First-principles data

We ran Eliashberg theory (on r²SCAN's linear response, with PBEsol's spin-orbit correction) on AsTeSe4 in C2/m and found that its λ × mean-squared phonon energy from r2SCAN (SOC correction included, if any) is 81 meV² and its logarithmic average phonon frequency ω_log in r2SCAN, including any spin-orbit correction is 8.7 meV.

We ran r2SCAN on tetragonal CoAl5 in No. 140 and found that its λ × mean-squared phonon energy from r2SCAN (SOC correction included, if any) is 234 meV² and its logarithmic average phonon frequency ω_log in r2SCAN, including any spin-orbit correction is 23.5 meV.